Computed values

r²SCAN+rVV10 predicts that Rb2TeS4 (space group #5) has a ΔH_f of -0.65 eV per atom. r²SCAN+rVV10 gives FrNpTe2 (space group #194) a ΔH_f of -1.41 eV per atom. DFT-LDA predicts that RbZnAs (space group #194) has a ΔH_f of -0.45 eV per atom. r2SCAN meta-GGA gives a random alloy of Zn0.867Pb0.133S (space group F-43m) a ΔH_f of -0.86 eV per atom. r2SCAN meta-GGA gives Sr2CuAg2 (space group C2/m) a ΔH_f of -0.19 eV per atom. HSE06 hybrid DFT predicts that Mg2LaPt (space group Cmcm) has a ΔH_f of -0.79 eV per atom. r²SCAN+rVV10 predicts that Ca3SbTe (space group #64) has a ΔH_f of -1.32 eV per atom. r²SCAN+rVV10 gives RbPt2IrSe6 (space group #12) a ΔH_f of -0.59 eV per atom.